Simulation summary

crystal; space group; theory; result
potassium tetrafluoropalladate(II); I4/mmm; r2SCAN meta-GGA; "conventional cell volume 238.8 Å³; number of formula units Z 2"
LaRuCoB2; I-4m2; HSE06 hybrid DFT; "volume of the conventional unit cell (10 atoms) 145.0 Å³; volume per atom 14.50 Å³"
CsCl-type LaIn; Pm-3m; r2SCAN meta-GGA; "cell volume 61.94 Å³; number of atoms in the cell 2"
Ag2Pb2Te2Se; R-3m; r2SCAN+rVV10; unit cell volume (hexagonal axes, Z = 3) 592.6 Å³
Y2Rh2Al; C2/c; r2SCAN meta-GGA; conventional cell volume (20 atoms) 403.2 Å³
Chevrel-phase NaMo6Se8; -; DFT (PBEsol); unit cell volume (hexagonal axes, 45 atoms) 910.4 Å³
Zr3PtS6Se2; P3m1; HSE06+D3; "volume of the conventional unit cell 277.6 Å³; number of atoms in the cell 12"
ScInNb2S8; P2; r2SCAN+D3(BJ)-ATM; "unit cell volume 255.2 Å³; number of formula units Z 1"
As2O3; Fdd2; PET-OMat-S (machine-learned potential); "cell volume 795.5 Å³; number of formula units Z 8"
SrAuCuSi2; I-4m2; r2SCAN meta-GGA; unit-cell volume (10 atoms) 185.7 Å³
Pd2HfGa; Fm-3m; PET-OMat (a learned potential that was trained on PBE), at its own relaxed structure and not DFT's; "unit-cell volume 265.1 Å³; number of formula units Z 4"
Ti5In2Bi; Fmmm; PET-OMAD-S (machine-learned potential); "cell volume V 583.4 Å³; number of formula units Z 4; volume per atom 18.23 Å³"